Calculated properties

## Pb2ZrTiO6 [Fm-3m]
r2SCAN+rVV10 results
volume of the unit cell: 522.5 Å³
number of atoms in the cell: 40